Calculated properties

tetragonal MoSi2 by revTPSS -> cell volume V (Z = 2) 79.50 Å³
Ru4IrCoSi2 (space group #115) by PET-OMat-S (machine-learned potential) -> cell volume V 107.9 Å³, number of formula units Z 1
CaAgP (space group #194) by PET-OMAD-S (machine-learned potential) -> cell volume V 120.7 Å³, number of formula units Z 2, volume per atom 20.12 Å³
YScBN3 (space group I4mm) by DFT (PBEsol) -> cell volume V (Z = 2) 140.2 Å³
Pb2HgO2I2 (space group C2/m) by optB86b-vdW -> cell volume V 361.3 Å³, number of formula units Z 2
YSc2In3Te6 (space group C2/m) by r2SCAN+rVV10 -> cell volume V (24 atoms) 746.9 Å³, volume per atom 31.12 Å³
fcc Ni by optB86b-vdW -> cell volume V 42.52 Å³, number of atoms in the cell 4
stannite-type CuZn2InS4 by vdW-DF3-opt1 -> cell volume V 321.6 Å³, number of atoms in the cell 16, volume per atom 20.10 Å³
PtZn (space group #129) by optB88-vdW -> cell volume V (Z = 2) 59.73 Å³
CaLa2Ru (space group #12) by PET-MAD-S 1.6 (machine-learned potential) -> cell volume V (16 atoms) 504.4 Å³
Mg2HfZrO6 (space group #123) by DFT (PBE) (remark: doubtful: the cell isn't fully relaxed) -> cell volume V 136.3 Å³, number of formula units Z 1
BaCa2I6 (space group #162) by PET-MAD-S 1.6 (machine-learned potential) -> cell volume V (Z = 1) 413.9 Å³
antiperovskite La3AlC by r2SCAN-L -> cell volume V 140.9 Å³, number of formula units Z 1
NaLaPb2 (space group #123) by r2SCAN meta-GGA -> cell volume V 118.7 Å³, number of atoms in the cell 4, volume per atom 29.68 Å³
Cu2AgInP2O8 (space group #12) by HSE06 hybrid DFT -> cell volume V 347.3 Å³, number of formula units Z 2, volume per atom 12.40 Å³
RhIrAgCu (space group #156) by optB88-vdW -> cell volume V 58.65 Å³, number of atoms in the cell 4, volume per atom 14.66 Å³
LiTa3O8 (space group P21/c) by r2SCAN meta-GGA -> cell volume V (Z = 4) 549.1 Å³
C11H23Cl2NSi2Ti (space group #2) by r2SCAN+rVV10 -> cell volume V 795.2 Å³, number of formula units Z 2, volume per atom 9.940 Å³
MnFe3Si4 (space group #146) by r2SCAN meta-GGA -> cell volume V (hexagonal axes, 24 atoms) 266.9 Å³
ordered Zn0.75Cd0.25S (space group #215) by r2SCAN+D3(BJ)-ATM -> cell volume V 165.6 Å³, number of atoms in the cell 8
UOSe (space group P4/nmm) by DFT (PBEsol) -> cell volume V (Z = 2) 101.1 Å³
La2GaSn (space group P21/m) by r2SCAN meta-GGA -> cell volume V (8 atoms) 242.5 Å³
TiCuSi (space group Pnma) by r2SCAN meta-GGA -> cell volume V (12 atoms) 163.1 Å³
La2SeSF2 (space group #44) by DFT (PBEsol) -> cell volume V 239.6 Å³, number of formula units Z 2
ZnCdSb2Te4Cl2 (space group #12) by PET-MAD-S 1.6 (machine-learned potential) -> cell volume V (20 atoms) 616.3 Å³
WRuCu (space group I4mm) by OFR2 -> cell volume V 81.60 Å³, number of atoms in the cell 6
NaCaMgSbSe (space group P3m1) by r2SCAN meta-GGA -> cell volume V (5 atoms) 134.9 Å³
Ba2TiNbO6 (space group #123) by DFT-LDA -> cell volume V (10 atoms) 129.0 Å³
TaRuCu3Pt (space group #160) by PET-MAD-S 1.6 (machine-learned potential) -> cell volume V (hexagonal axes) 241.3 Å³, number of atoms in the cell 18
η-TiNi3 (space group P63/mmc) by revPBE+D3 -> cell volume V (Z = 4) 178.1 Å³
ordered Sn0.5Ge0.5 (space group #119) by r2SCAN meta-GGA -> cell volume V 92.14 Å³, number of atoms in the cell 4, volume per atom 23.04 Å³
Ba2ZnP2 (space group Ibam) by r2SCAN+rVV10 -> cell volume V (Z = 4) 564.4 Å³